{"formula": "LaOSe", "sg": "#64", "case": "at T = 600 K", "xc": "r²SCAN", "κ_L along a in a single 100 nm grain [W m-1 K-1]": 0.67, "phonon thermal conductivity in the b direction inside one 100 nm grain [W m-1 K-1]": 1.7, "κ_L ∥ c (within one 100 nm grain) [W m-1 K-1]": 1.6}
{"formula": "VMgSrF6", "sg": "#163", "case": "at T = 600 K", "xc": "r2SCAN+U", "κ_L along a in a single 100 nm grain [W m-1 K-1]": 2.0, "phonon thermal conductivity in the b direction inside one 100 nm grain [W m-1 K-1]": 2.0, "κ_L ∥ c (within one 100 nm grain) [W m-1 K-1]": 1.6}
{"formula": "Co2ZnF6", "sg": "#162", "case": "at T = 300 K", "xc": "r2SCAN+U", "κ_L along a in a single 100 nm grain [W m-1 K-1]": 4.8, "phonon thermal conductivity in the b direction inside one 100 nm grain [W m-1 K-1]": 4.8, "κ_L ∥ c (within one 100 nm grain) [W m-1 K-1]": 4.5}
{"formula": "CuSe2O5", "sg": "C2/c", "case": "at 300 K", "xc": "r2SCAN+rVV10", "κ_L along a in a single 100 nm grain [W m-1 K-1]": 1.5, "phonon thermal conductivity in the b direction inside one 100 nm grain [W m-1 K-1]": 1.6, "κ_L ∥ c (within one 100 nm grain) [W m-1 K-1]": 2.1}
{"formula": "Sr3P4O13", "sg": "#2", "case": "at T = 300 K", "xc": "r²SCAN", "κ_L along a in a single 100 nm grain [W m-1 K-1]": 0.87, "phonon thermal conductivity in the b direction inside one 100 nm grain [W m-1 K-1]": 0.95, "κ_L ∥ c (within one 100 nm grain) [W m-1 K-1]": 0.89}
{"formula": "MnMgO3", "sg": "#148", "case": "at T = 300 K", "xc": "r2SCAN+U", "κ_L along a in a single 100 nm grain [W m-1 K-1]": 14, "phonon thermal conductivity in the b direction inside one 100 nm grain [W m-1 K-1]": 14, "κ_L ∥ c (within one 100 nm grain) [W m-1 K-1]": 9.6}
{"formula": "Bi2GdO4Br", "sg": "#123", "case": "at T = 300 K", "xc": "r²SCAN", "κ_L along a in a single 100 nm grain [W m-1 K-1]": 6.6, "phonon thermal conductivity in the b direction inside one 100 nm grain [W m-1 K-1]": 6.6, "κ_L ∥ c (within one 100 nm grain) [W m-1 K-1]": 0.77}
{"formula": "HfPdSr2O6", "sg": "#14", "case": "at T = 300 K", "xc": "r²SCAN", "κ_L along a in a single 100 nm grain [W m-1 K-1]": 2.9, "phonon thermal conductivity in the b direction inside one 100 nm grain [W m-1 K-1]": 3.0, "κ_L ∥ c (within one 100 nm grain) [W m-1 K-1]": 2.9}
{"formula": "delafossite CrAgO2", "case": "at T = 600 K", "xc": "r2SCAN+U", "κ_L along a in a single 100 nm grain [W m-1 K-1]": 19, "phonon thermal conductivity in the b direction inside one 100 nm grain [W m-1 K-1]": 19, "κ_L ∥ c (within one 100 nm grain) [W m-1 K-1]": 11}
{"formula": "SnAgLaSe3", "sg": "#11", "case": "at T = 300 K", "xc": "r2SCAN+rVV10", "κ_L along a in a single 100 nm grain [W m-1 K-1]": 0.56, "phonon thermal conductivity in the b direction inside one 100 nm grain [W m-1 K-1]": 0.91, "κ_L ∥ c (within one 100 nm grain) [W m-1 K-1]": 0.63}
{"formula": "CaUO4", "sg": "R-3m", "case": "at 600 K", "xc": "r²SCAN", "κ_L along a in a single 100 nm grain [W m-1 K-1]": 4.7, "phonon thermal conductivity in the b direction inside one 100 nm grain [W m-1 K-1]": 4.7, "κ_L ∥ c (within one 100 nm grain) [W m-1 K-1]": 3.6}
{"formula": "ZnCu2O4", "sg": "#141", "case": "at T = 300 K", "xc": "r²SCAN", "κ_L along a in a single 100 nm grain [W m-1 K-1]": 21, "phonon thermal conductivity in the b direction inside one 100 nm grain [W m-1 K-1]": 21, "κ_L ∥ c (within one 100 nm grain) [W m-1 K-1]": 3.2}
{"formula": "AlN", "sg": "#136", "case": "at T = 300 K", "xc": "r²SCAN", "κ_L along a in a single 100 nm grain [W m-1 K-1]": 64, "phonon thermal conductivity in the b direction inside one 100 nm grain [W m-1 K-1]": 64, "κ_L ∥ c (within one 100 nm grain) [W m-1 K-1]": 100}
{"formula": "WCoZn2O6", "sg": "#146", "case": "at T = 300 K", "xc": "r2SCAN+U", "κ_L along a in a single 100 nm grain [W m-1 K-1]": 2.1, "phonon thermal conductivity in the b direction inside one 100 nm grain [W m-1 K-1]": 2.1, "κ_L ∥ c (within one 100 nm grain) [W m-1 K-1]": 1.9}
{"formula": "perovskite CuSeO3", "sg": "#62", "case": "at T = 300 K", "xc": "r²SCAN", "κ_L along a in a single 100 nm grain [W m-1 K-1]": 3.5, "phonon thermal conductivity in the b direction inside one 100 nm grain [W m-1 K-1]": 5.0, "κ_L ∥ c (within one 100 nm grain) [W m-1 K-1]": 3.1}
{"formula": "Ba2HBr2F", "sg": "P-4m2", "case": "at 300 K", "xc": "r2SCAN+rVV10", "κ_L along a in a single 100 nm grain [W m-1 K-1]": 2.9, "phonon thermal conductivity in the b direction inside one 100 nm grain [W m-1 K-1]": 2.9, "κ_L ∥ c (within one 100 nm grain) [W m-1 K-1]": 2.0}
{"formula": "CrMn2O4", "sg": "#15", "case": "at T = 300 K", "xc": "r2SCAN+U", "κ_L along a in a single 100 nm grain [W m-1 K-1]": 9.3, "phonon thermal conductivity in the b direction inside one 100 nm grain [W m-1 K-1]": 9.6, "κ_L ∥ c (within one 100 nm grain) [W m-1 K-1]": 9.8}
{"formula": "AlLu3O6", "sg": "#36", "case": "at T = 600 K", "xc": "r²SCAN", "κ_L along a in a single 100 nm grain [W m-1 K-1]": 2.1, "phonon thermal conductivity in the b direction inside one 100 nm grain [W m-1 K-1]": 1.9, "κ_L ∥ c (within one 100 nm grain) [W m-1 K-1]": 2.8}
{"formula": "SnZn2GeN4", "sg": "#31", "case": "at T = 300 K", "xc": "r²SCAN", "κ_L along a in a single 100 nm grain [W m-1 K-1]": 14, "phonon thermal conductivity in the b direction inside one 100 nm grain [W m-1 K-1]": 11, "κ_L ∥ c (within one 100 nm grain) [W m-1 K-1]": 14}
{"formula": "BiMnB2O6", "sg": "#2", "case": "at T = 600 K", "xc": "r2SCAN+U", "κ_L along a in a single 100 nm grain [W m-1 K-1]": 2.6, "phonon thermal conductivity in the b direction inside one 100 nm grain [W m-1 K-1]": 2.4, "κ_L ∥ c (within one 100 nm grain) [W m-1 K-1]": 2.1}
{"formula": "NASICON-type CsZr2P3O12", "case": "at T = 300 K", "xc": "r²SCAN", "κ_L along a in a single 100 nm grain [W m-1 K-1]": 1.7, "phonon thermal conductivity in the b direction inside one 100 nm grain [W m-1 K-1]": 1.7, "κ_L ∥ c (within one 100 nm grain) [W m-1 K-1]": 1.9}
{"formula": "W2AgErO8", "sg": "#12", "case": "at T = 300 K", "xc": "r²SCAN", "κ_L along a in a single 100 nm grain [W m-1 K-1]": 1.3, "phonon thermal conductivity in the b direction inside one 100 nm grain [W m-1 K-1]": 1.2, "κ_L ∥ c (within one 100 nm grain) [W m-1 K-1]": 1.2}
{"formula": "Nb3O7F", "sg": "Cm", "case": "at 300 K", "xc": "r²SCAN", "κ_L along a in a single 100 nm grain [W m-1 K-1]": 5.0, "phonon thermal conductivity in the b direction inside one 100 nm grain [W m-1 K-1]": 5.3, "κ_L ∥ c (within one 100 nm grain) [W m-1 K-1]": 6.6}
{"formula": "Sr2GeSe2S2", "sg": "#40", "case": "at T = 300 K", "xc": "r2SCAN+rVV10", "κ_L along a in a single 100 nm grain [W m-1 K-1]": 0.86, "phonon thermal conductivity in the b direction inside one 100 nm grain [W m-1 K-1]": 0.83, "κ_L ∥ c (within one 100 nm grain) [W m-1 K-1]": 0.88}